Y2GeSi (P21/m, no. 11) by r2SCAN meta-GGA => reflectance at a wavelength of 450 nm 45 %, reflectance at a wavelength of 550 nm 40 %, reflectance at a wavelength of 633 nm 41 %, reflectance at a wavelength of 650 nm 41 %
Ra2MgH2O2 (I4/mmm, no. 139), K_Ra defect by derived from HSE06, and from the study of a defect (r2SCAN, against HSE06's band edges) => depth of the dopant acceptor level from the nearest band edge 1.91 eV
Sc5Mg2Co2Pd (P4/mbm) by r2SCAN meta-GGA => first-neighbor distance r(Sc–Co) 2.52 Å, first-neighbor distance r(Sc–Pd) 2.86 Å, first-neighbor distance r(Mg–Co) 2.97 Å
SrHfTeO6 (P312) by r2SCAN meta-GGA => cell volume per atom 14.7 A^3/atom